Calculated properties

We ran r2SCAN+DMFT at 600 K with a fixed double counting, paramagnetic on Y2NbPd9 in P4/mmm, no. 123 and found that its paramagnetic DMFT band gap is 0.0 eV.
We ran PBEsol+DMFT at 600 K with U = 3.5 eV and a fixed double counting, paramagnetic on NiPd6Te in Fm-3m, no. 225 (u: 3.5, double counting: fixed, bands: pbesol, kelvin: 600) and found that its paramagnetic DMFT band gap is 0.0 eV, its m*/m_band (DMFT) is 1.40, its DMFT Sommerfeld coefficient per mole of formula units is 43.1 mJ/(mol K²), its largest PM-state long-lived site magnetic moment along one axis calculated with DMFT is 0.50 μB and its maximum instantaneous local moment along a single axis (DMFT) is 1.09 μB.
When ZrTiCr2Ge2 in P-62m, no. 189 (double counting: fixed, bands: r2scan, kelvin: 600) is calculated with r2SCAN+DMFT at 600 K with a fixed double counting, paramagnetic, the paramagnetic DMFT band gap is 0.0 eV, the largest PM-state long-lived site magnetic moment along one axis calculated with DMFT is 1.55 μB and the maximum instantaneous local moment along a single axis (DMFT) is 2.51 μB.
We ran r2SCAN+DMFT at 600 K with a fixed double counting, paramagnetic on Mn3Al4 in Immm, no. 71 and found that its paramagnetic DMFT band gap is 0.0 eV, its maximum instantaneous local moment along a single axis (DMFT) is 2.81 μB and its largest PM-state long-lived site magnetic moment along one axis calculated with DMFT is 2.19 μB.
When V3Rh2 in I4/mmm, no. 139 (double counting: fixed, bands: pbesol, kelvin: 600) is calculated with PBEsol+DMFT at 600 K with a fixed double counting, paramagnetic, the paramagnetic DMFT band gap is 0.0 eV, the m*/m_band (DMFT) is 1.36, the DMFT Sommerfeld coefficient per mole of formula units is 16.3 mJ/(mol K²), the largest PM-state long-lived site magnetic moment along one axis calculated with DMFT is 0.53 μB and the maximum instantaneous local moment along a single axis (DMFT) is 2.02 μB.
We ran PBEsol+DMFT at 600 K with a fixed double counting, paramagnetic on HfPd6Ga in P4/mmm, no. 123 and found that its paramagnetic DMFT band gap is 0.0 eV, its m*/m_band (DMFT) is 1.02, its DMFT Sommerfeld coefficient per mole of formula units is 3.1 mJ/(mol K²), its maximum instantaneous local moment along a single axis (DMFT) is 0.70 μB and its largest PM-state long-lived site magnetic moment along one axis calculated with DMFT is 0.01 μB.
We ran r2SCAN+DMFT at 600 K with J = 0 eV, paramagnetic on Sr4Mo4O11 in P4/mmm, no. 123 (j: 0.0, double counting: following, bands: r2scan, kelvin: 600) and found that its paramagnetic DMFT band gap is 0.0 eV, its m*/m_band (DMFT) is 1.33, its largest PM-state long-lived site magnetic moment along one axis calculated with DMFT is 0.33 μB and its maximum instantaneous local moment along a single axis (DMFT) is 1.57 μB.
We ran PBEsol+DMFT at 600 K with a fixed double counting, paramagnetic on CaLa3Fe2Ti2P2N6 in P4mm, no. 99 (double counting: fixed, bands: pbesol, kelvin: 600) and found that its paramagnetic DMFT band gap is 0.0 eV, its m*/m_band (DMFT) is 1.56, its DMFT Sommerfeld coefficient per mole of formula units is 20.2 mJ/(mol K²), its largest PM-state long-lived site magnetic moment along one axis calculated with DMFT is 0.71 μB and its maximum instantaneous local moment along a single axis (DMFT) is 1.93 μB.
When CoRhGe in Cmcm, no. 63 (double counting: fixed, bands: r2scan, kelvin: 600) is calculated with r2SCAN+DMFT at 600 K with a fixed double counting, paramagnetic, the paramagnetic DMFT band gap is 0.0 eV, the largest PM-state long-lived site magnetic moment along one axis calculated with DMFT is 0.63 μB and the maximum instantaneous local moment along a single axis (DMFT) is 1.50 μB.
When Ti13Mn5Cu6O4 in R-3m, no. 166 (double counting: fixed, bands: pbesol, kelvin: 600) is calculated with PBEsol+DMFT at 600 K with a fixed double counting, paramagnetic, the paramagnetic DMFT band gap is 0.0 eV, the m*/m_band (DMFT) is 2.01, the DMFT Sommerfeld coefficient per mole of formula units is 144.0 mJ/(mol K²), the DMFT persistent local moment is 1.74 μB and the equal-time local moment from DMFT is 2.67 μB.
When HfTaCrMn2SiH3 in Cm, no. 8 (double counting: fixed, bands: r2scan, kelvin: 600) is calculated with r2SCAN+DMFT at 600 K with a fixed double counting, paramagnetic, the paramagnetic DMFT band gap is 0.0 eV, the largest PM-state long-lived site magnetic moment along one axis calculated with DMFT is 1.12 μB and the maximum instantaneous local moment along a single axis (DMFT) is 2.23 μB.
When dicobalt nitride in P-4m2, no. 115 (double counting: fixed, bands: pbesol, kelvin: 600) is calculated with PBEsol+DMFT at 600 K with a fixed double counting, paramagnetic, the paramagnetic DMFT band gap is 0.0 eV, the m*/m_band (DMFT) is 1.70, the DMFT Sommerfeld coefficient per mole of formula units is 15.3 mJ/(mol K²), the largest PM-state long-lived site magnetic moment along one axis calculated with DMFT is 0.43 μB and the maximum instantaneous local moment along a single axis (DMFT) is 1.57 μB.
We ran r2SCAN+DMFT at 600 K with a fixed double counting, paramagnetic on YMn6Ge6 in P6/mmm, no. 191 and found that its paramagnetic DMFT band gap is 0.0 eV, its maximum instantaneous local moment along a single axis (DMFT) is 2.56 μB and its largest PM-state long-lived site magnetic moment along one axis calculated with DMFT is 1.80 μB.
We ran r2SCAN+DMFT at 600 K with a fixed double counting, paramagnetic on spinel CdCr2Se4 in Fd-3m and found that its paramagnetic DMFT band gap is 1.2 eV, its maximum instantaneous local moment along a single axis (DMFT) is 3.41 μB and its largest PM-state long-lived site magnetic moment along one axis calculated with DMFT is 3.20 μB. Measurements on it find an optical gap of 1.32 eV (spinel, 298 K, optical absorption edge).
We ran PBEsol+DMFT at 600 K with a fixed double counting, paramagnetic on La12Co6Sn in Im-3, no. 204 (double counting: fixed, bands: pbesol, kelvin: 600) and found that its paramagnetic DMFT band gap is 0.0 eV, its m*/m_band (DMFT) is 1.21, its DMFT Sommerfeld coefficient per mole of formula units is 25.3 mJ/(mol K²), its largest PM-state long-lived site magnetic moment along one axis calculated with DMFT is 0.18 μB and its maximum instantaneous local moment along a single axis (DMFT) is 1.44 μB.
We ran PBEsol+DMFT at 600 K with a fixed double counting, paramagnetic on Sc6Co2Sn in Immm, no. 71 and found that its paramagnetic DMFT band gap is 0.0 eV, its m*/m_band (DMFT) is 1.05, its DMFT Sommerfeld coefficient per mole of formula units is 13.1 mJ/(mol K²), its equal-time local moment from DMFT is 1.405 μB and its DMFT persistent local moment is 0.09 μB.
We ran r2SCAN+DMFT at 600 K with a fixed double counting, paramagnetic on CoNiSi in Pnma, no. 62 (double counting: fixed, kelvin: 600) and found that its paramagnetic DMFT band gap is 0.0 eV.
We ran r2SCAN+DMFT at 600 K with a fixed double counting, paramagnetic on Fe7Co in Im-3m, no. 229 (double counting: fixed, kelvin: 600) and found that its paramagnetic DMFT band gap is 0.0 eV.
We ran PBEsol+DMFT at 600 K with no U on the anions, paramagnetic on FeAlTiO5 in Cmc2_1, no. 36 (double counting: following, bands: pbesol, kelvin: 600) and found that its paramagnetic DMFT band gap is 1.73 eV, its largest PM-state long-lived site magnetic moment along one axis calculated with DMFT is 4.59 μB and its maximum instantaneous local moment along a single axis (DMFT) is 4.63 μB.
We ran PBEsol+DMFT at 600 K with a fixed double counting, paramagnetic on Ti2FeRh2Sn2 in P-4m2, no. 115 (double counting: fixed, bands: pbesol, kelvin: 600) and found that its paramagnetic DMFT band gap is 0.0 eV, its m*/m_band (DMFT) is 2.26, its DMFT Sommerfeld coefficient per mole of formula units is 42.0 mJ/(mol K²), its largest PM-state long-lived site magnetic moment along one axis calculated with DMFT is 1.27 μB and its maximum instantaneous local moment along a single axis (DMFT) is 2.04 μB.
When Ca2CuNiN2 in P42/mnm (double counting: fixed, bands: r2scan, kelvin: 600) is calculated with r2SCAN+DMFT at 600 K with no U on the anions and a fixed double counting, paramagnetic, the paramagnetic DMFT band gap is 0.0 eV, the largest PM-state long-lived site magnetic moment along one axis calculated with DMFT is 0.38 μB and the maximum instantaneous local moment along a single axis (DMFT) is 1.02 μB.
We ran PBEsol+DMFT at 600 K with a fixed double counting, paramagnetic on Ti3Co8ZnSi4 in Pm-3m (double counting: fixed, bands: pbesol, kelvin: 600) and found that its paramagnetic DMFT band gap is 0.0 eV, its m*/m_band (DMFT) is 1.77, its DMFT Sommerfeld coefficient per mole of formula units is 104.4 mJ/(mol K²), its largest PM-state long-lived site magnetic moment along one axis calculated with DMFT is 0.41 μB and its maximum instantaneous local moment along a single axis (DMFT) is 1.58 μB.